Q: What does r²SCAN+rVV10 give for amorphous Si79C21 (2.414 g/cm3) (remark: a learned potential made the glass)?
A: The vibrational entropy at 300 K is 2.00 k_B per atom and the zero-point energy is 73.8 meV/atom.

Task: estimate the r2SCAN meta-GGA result for amorphous Mo36Si17N47 (remark: a learned potential made the glass).
Answer: vibrational entropy at 300 K 2.06 k_B per atom and zero-point energy 77.9 meV/atom